Calculated properties

According to r2SCAN, Sr$_{4}$YRh$_{5}$Al$_{20}$Si$_{10}$ [P4/m] has a volume of the unit cell (40 atoms) of 727.6 Å³ and a volume per atom of 18.19 Å³.

At the SevenNet-l3i5 (machine-learned potential) level, WSi$_{2}$C$_{3}$ [P3m1] shows a volume of the unit cell (Z = 2) of 134.9 Å³ and a volume per atom of 11.24 Å³.

At the r2SCAN level, FeO [C2/c] shows a volume of the unit cell of 92.64 Å³ and a number of atoms in the cell of 8.

According to EAM (force field), CoPd [P$\bar{6}$m2] has a volume of the unit cell of 26.38 Å³ and a number of formula units Z of 1.